Compound, Symmetry, Theory, Result
Mo2WO6, "Pbcn, no. 60", r²SCAN+U, unit-cell volume (Z = 4) 421.2 Å³
Hf4AlCN4, I4mm, MACE-MPA-0 (machine-learned potential), unit-cell volume (Z = 2) 227.8 Å³
Zn3PdSr, "I4mm, no. 107", HSE06, unit-cell volume 207.8 Å³; number of atoms in the cell 10
Pb2Tl4Pd3, "P6/mmm, no. 191", r2SCAN, unit-cell volume (Z = 1) 219.1 Å³
Gd3FeO6, Cmc21, r²SCAN+rVV10, unit-cell volume (40 atoms) 550.0 Å³; volume per atom 13.75 Å³
CrNbMo2W2C6, "Cm, no. 8", r2SCAN, unit-cell volume (24 atoms) 246.3 Å³
NbAgS3, "R3c, no. 161", MACE-MPA-0 (machine-learned potential), unit-cell volume (hexagonal axes) 625.0 Å³; number of atoms in the cell 30; volume per atom 20.83 Å³
Ta2PdTe6, "C2/m, no. 12", r²SCAN+rVV10, unit-cell volume (Z = 2) 496.0 Å³; volume per atom 27.55 Å³
ZrHf2S6, "P-3m1, no. 164", optB88-vdW, unit-cell volume (Z = 1) 198.5 Å³
SnCuYSeS2, "Cc, no. 9", SevenNet-l3i5 (machine-learned potential), unit-cell volume (24 atoms) 546.4 Å³
BiGa2Sb, "P4mm, no. 99", PBEsol, unit-cell volume 99.05 Å³; number of atoms in the cell 4
Lu2O2S, "P-3m1, no. 164", r2SCAN, unit-cell volume 77.50 Å³; number of atoms in the cell 5
Y3Ni4Sn4, Immm, HSE06, unit-cell volume (22 atoms) 430.4 Å³
Ni2Al, Cmc21, MACE-MPA-0 (machine-learned potential), unit-cell volume 143.9 Å³; number of atoms in the cell 12; volume per atom 12.00 Å³
CsTlO2, R-3m, r2SCAN, "unit-cell volume (hexagonal axes, Z = 3) 221.4 Å³"
CuBSeS, "Cc, no. 9", rev-vdW-DF2, unit-cell volume 248.8 Å³; number of atoms in the cell 16; volume per atom 15.55 Å³
Ir2KP2, "I4/mmm, no. 139", r²SCAN+rVV10, unit-cell volume 198.1 Å³; number of atoms in the cell 10; volume per atom 19.81 Å³
In4N3P, "P-43m, no. 215", AM05, unit-cell volume 144.9 Å³; number of atoms in the cell 8
KTaB2O6, "R-3, no. 148", r²SCAN+rVV10, unit-cell volume (hexagonal axes) 366.3 Å³; number of formula units Z 3; volume per atom 12.21 Å³
HfNbS4, "P-6m2, no. 187", HSE06+D3(BJ), unit-cell volume (Z = 1) 117.9 Å³
YPt2Ga, P63/mmc, r2SCAN, unit-cell volume (Z = 2) 149.2 Å³
PdCuS2, "P42/mmc, no. 131", r2SCAN, unit-cell volume (8 atoms) 144.8 Å³; volume per atom 18.10 Å³
Ag2UO4, Cmmm, MACE-MPA-0 (machine-learned potential), unit-cell volume 245.7 Å³; number of atoms in the cell 14
IrNbTaHf, "F-43m, no. 216", r2SCAN, unit-cell volume 276.1 Å³; number of formula units Z 4